DFT results

With r2SCAN, we obtain for TaPt2Cu (Pmmn) an elastic tensor component C44 of 82.8 GPa, an elastic tensor component C55 of 72.1 GPa and an elastic tensor component C66 of 69.9 GPa.

Calculations on Co5Ni (C2/m, #12) with r2SCAN yield an elastic tensor component C46 of 3.8 GPa.

With DD-RSH-CAM, we obtain for LaSnSbS6 (P312, #149) a theoretical minimum direct band gap of 2.083 eV.

With r2SCAN, we obtain for SrPdO(PO4) (C2/c, #15) a reflectivity for light of wavelength 450 nm of 22 %, a reflectivity for light of wavelength 550 nm of 21 %, a reflectivity for light of wavelength 633 nm of 12 % and a reflectivity for light of wavelength 650 nm of 12 %.